First-principles data

Task: estimate the r2SCAN meta-GGA result for Cu1 O4 Se1 in #15 (T = 600 K).
Answer: size of cubic forces relative to harmonic forces in per cent for classical thermal motion 23, 4ph percentage of the scattering rate of heat-carrying modes 26 and off-diagonal contribution to lattice thermal conductivity in percent 18

Q: What does HSE06 hybrid DFT give for electrons trapped by the film itself in non-crystalline Te$_{33.33}$O$_{66.67}$ (mean across sites) (remark: this method missed its lab check; a learned potential made the glass)?
A: The vertical CTL (-1 → 0) vs. VBM is 0.97 eV, the E$_{CBM}$ − ε$_{vert}$(-1→0) is 2.96 eV, the vertical CTL (-1 → -2) vs. VBM is 3.51 eV, the E$_{CBM}$ − ε$_{vert}$(-1→-2) is 0.41 eV, the vertical CTL (-2 → -1) vs. VBM is 0.93 eV and the E$_{CBM}$ − ε$_{vert}$(-2→-1) is 3.00 eV.

Q: What does r2SCAN meta-GGA give for Ag1 Ge1 Sr2 in #11?
A: The elastic constant C$_{44}$ is 24.5 GPa, the elastic constant C$_{55}$ is 16.3 GPa, the elastic constant C$_{66}$ is 21.4 GPa, the elastic constant C$_{15}$ is -0.1 GPa, the elastic constant C$_{25}$ is 0.7 GPa and the elastic constant C$_{35}$ is -1.1 GPa.

Q: What does HSE06 + SOC give for n-type conduction in Ge1 Pt1 S2 Se1 in #12?
A: The maximum power factor per unit relaxation time (PF/τ) at 300 K is 7.3 ×10¹⁰ W/(m K² s), the maximum power factor per unit relaxation time (PF/τ) at 600 K is 20 ×10¹⁰ W/(m K² s) and the maximum power factor per unit relaxation time (PF/τ) at 900 K is 34 ×10¹⁰ W/(m K² s).